[DFT (r2SCAN)] GeMn6Si (No. 12) (remark: the magnetic order is undecided): total spin moment per formula unit = 0.00 μB
[hybrid DFT (HSE06)] β-lithium phosphate (No. 31): total spin moment per formula unit = 0.00 μB